crystal & symmetry & functional & result \\
\hline
Mg$_{2}$LaTaO$_{6}$ & R-3 & HSE06 & volume of the unit cell (hexagonal axes) 383.9 Å³; number of formula units Z 3 \\
NbCu$_{2}$ & Immm & r²SCAN & volume of the conventional unit cell 82.48 Å³; number of formula units Z 2; volume per atom 13.75 Å³ \\
TiVSi & P4/nmm & r²SCAN & unit cell volume 86.49 Å³; number of formula units Z 2 \\
CsCrSe2 & R-3m & PET-OMat-S (machine-learned potential) & volume of the conventional unit cell (hexagonal axes, Z = 3) 322.2 Å³ \\